Simulation summary

Xe [Pm-3n, No. 223] was studied in rVV10, where its min. optical phonon freq. at Γ (imag. as negative) equals 11.50 1/cm.